DFT results

crystal	space group	case	experiment	theory	remark	result
Ag	-	uniaxial strain ε = +2% along [110]	unstrained Ag (Fm-3m): plasma energy 9 eV	WC	-	density of states within about 0.2 eV of the Fermi level 0.260 states/eV per atom; mean Fermi velocity 14.46 10⁵ m/s; Drude plasma energy (mean over directions) 9.267 eV; resistivity times mean free path, ρλ (mean over directions) 8.425 10⁻¹⁶ Ω m²; energy relative to the unstrained cell 1.381 meV/atom; uniaxial stress, positive in tension 1.636 GPa
tetragonal N4SrWZn2	I-42m	-	-	DFT (r2SCAN)	-	quadrupole coupling size (N) 1.68 MHz; highest NQR line (N) 1.56 MHz
monoclinic BaCs2Sn2Te4	C2/m	-	-	hybrid DFT (HSE06)	-	lowest optical phonon at the zone centre (negative if imaginary) 30.34 cm⁻¹
tetragonal PtSb2Sr4(001) slab	I-42d	-	-	DFT (r2SCAN)	may be polar	surface energy 0.61 J/m2
Y5Ni6Pd6	Imm2	-	-	DFT (r2SCAN)	-	energy of formation -0.54 eV/atom
Na2Mn(PO4)F	P21/c	-	-	r2SCAN+U	-	hole mass (normal to the bc plane) 5.3 m_e; hole mass (along c) 28 m_e; hole mass (along b) 28 m_e
tetragonal In3Pd3RhZn	P4/nmm	-	-	DFT (r2SCAN)	-	energy of formation -0.54 eV/atom
orthorhombic As3Ge3Rb	Pnma	Se on the As site, 4c site at fractional coordinates (0.12, 0.25, 0.42), growth optimized for forming this defect	-	r2SCAN+rVV10 with HSE06 band edges	-	formation energy with Fermi level at valence band top (charge +1) 0.51 eV; formation energy with Fermi level at valence band top (charge 0) 1.39 eV; formation energy with Fermi level at valence band top (charge -1) 2.05 eV
trigonal AsCrO6Ti	P-31c	-	-	r2SCAN+U	-	bulk modulus 211 GPa
tetragonal FeGa3Ir4	P4/mmm	-	-	DFT (r2SCAN)	-	energy of formation -0.39 eV/atom
Sc9Mg3O2	P-3m1	(10-11) surface, ending in Sc3Mg3 over Sc6O2	-	DFT (r2SCAN)	-	work function 3.16 eV
orthorhombic O7Pb2Sb2	Ima2	-	-	DFT (r2SCAN)	-	energy of formation -1.50 eV/atom
hexagonal KO2Yb	P63/mmc	-	-	DFT (r2SCAN)	-	mean Bader charge (K) 0.81 e; mean Bader charge (Yb) 2.07 e; mean Bader charge (O) -1.44 e
trigonal Np2O9PbRb3	P-3m1	237Np Mössbauer spectrum	-	DFT (r2SCAN)	-	isomer shift against NpAl2 (Np) -55 mm/s
orthorhombic PdZn3	Pmmn	-	-	DFT (r2SCAN)	metallic, and in good metals electrons carry most of the heat	bulk over shear modulus 3.01; longitudinal sound speed 4.55 km/s; transverse sound speed 2.18 km/s; mean sound speed 2.46 km/s; Debye temperature 304 K; minimum lattice thermal conductivity 0.86 W/(m K)
tetragonal Cl10K4ORu2	I4/mmm	-	-	r2SCAN+rVV10	without LO-TO splitting	top optical phonon 955 cm-1
monoclinic C5H3N3OS	C2/c	-	-	r2SCAN+rVV10	-	electron density of states mass 1.8 m_e; effective density of conduction states at 300 K 6.2e+19 per cm³; distance to the next conduction band 0.00 eV; hole mass 2.0 m_e; hole density of states mass 2.4 m_e; effective density of valence states at 300 K 9.4e+19 per cm³
Rb4CePm3S8	R-3m	-	-	r2SCAN+rVV10	-	volume 28.8 Å³/atom
orthorhombic O2Pb	Pnma	Nb on the Pb site, substitution level 1/8	-	TM	-	density of states within about 0.4 eV of the Fermi level 0.086 states/eV per atom
cubic FeGe	-	neutral vacant Ge site, in the germanium-rich limit	-	DFT (r2SCAN)	ends as Fe on Ge's site beside a vacancy of Fe	unrelaxed formation energy 1.32 eV; change of net moment 1.2 μB
rhombohedral Bi2MnNiO6	R3	-	-	r2SCAN+U shifted to the HSE06 gap	-	calculated onset above band gap 0.47 eV; onset of direct absorption at 10 per μm 2.98 eV; direct absorption at 589 nm 0.00 per μm; efficiency of an ideal solar cell 0.5 μm thick by direct absorption 9.2 %
monoclinic CuGe2P3	Cc	-	-	DFT (r2SCAN)	-	rms displacement at 298 K (P, a) 0.079 Å; rms displacement at 298 K (P, b) 0.080 Å; rms displacement at 298 K (P, c) 0.081 Å
ZnSnTeO6	P321	-	-	DFT (r2SCAN)	-	strongest infrared line 472 cm-1; strongest infrared line's intensity 919 km/mol; total infrared intensity 6002 km/mol; highest polar longitudinal frequency 778 cm-1
orthorhombic Ge5Pd3Pr2(021) slab	Ibam	-	-	DFT (r2SCAN)	-	surface energy 1.05 J/m2
ZrW2/AlAs(001) Schottky contact	-	-	-	DFT (r2SCAN)	-	interface energy 0.51 J/m²
RbAcS2	R-3m	-	-	r2SCAN+rVV10	-	mean Bader charge (Rb) 0.80 e; mean Bader charge (Ac) 2.07 e; mean Bader charge (S) -1.43 e
tetragonal CaIr2Ti2	I4/mmm	-	-	r2SCAN-L	-	density of states within about 0.2 eV of the Fermi level 0.830 states/eV per atom
monoclinic CrGd4OS6	Cc	-	-	DFT (r2SCAN)	-	energy above hull 37 meV/atom; cohesive energy 5.64 eV/atom; density 6.17 g/cm³
Li2FeSiO4	Pmn21	-	-	r2SCAN+U	-	mean spins with what they induce (Fe) 4 μB
monoclinic C6H5O4N3(001) slab	P21/c	-	-	r2SCAN+rVV10	-	surface energy 0.13 J/m2
triclinic Nb2Se6V	P-1	-	-	r2SCAN+rVV10	-	log moment slope with log volume 1.03; hydrostatic bulk modulus 27.9 GPa
Ba2WO3F4	Cc	Pm on Ba's site, site 4a at 0 0.12 0	-	r2SCAN with HSE06 band edges	further charges may be stable	emission width at 300 K (hole capture at charge 0) 0.72 eV